Computed values

According to DFT (r2SCAN), AuInSn in Pnma has a per-atom electron population of the occupied Au(5d) states of 9.6, a gold 5d band centre (filled states only, Fermi level at zero) of -5.46 eV, a per-atom electron population of the occupied In(5s) states of 1.3, an indium 5s band centre (filled states only, Fermi level at zero) of -5.54 eV, a per-atom electron population of the occupied In(5p) states of 2.0 and an indium 5p band centre (filled states only, Fermi level at zero) of -3.95 eV.